DFT results

compound & space group & system & theory & remark & result \\
\hline
Ta3W & Immm & (001) surface, ending in TaW over Ta & r²SCAN & - & workfunction 4.84 eV \\
AuK5Sb2 & R-3m, no. 166 & - & r²SCAN & without LO-TO splitting & ω_max(Γ) 169 cm-1 \\